Computed values

r2SCAN+U and HSE06 run on CsCrF4 (space group P-62m) finished: elastic constant (C11) = 50.7 GPa, elastic constant (C12) = 17.0 GPa, elastic constant (C13) = 16.7 GPa, elastic constant (C33) = 162 GPa, elastic constant (C44) = 16.7 GPa